At the AM05 level, Zr6CoSe2 (P-62m) shows a density of states within about 0.2 eV of the Fermi level of 0.635 states/eV per atom.
According to DFT-LDA, ordered Hf1.5Ti0.5Pt3 (Amm2, orthorhombic) has a density of states within about 0.2 eV of the Fermi level of 0.528 states/eV per atom.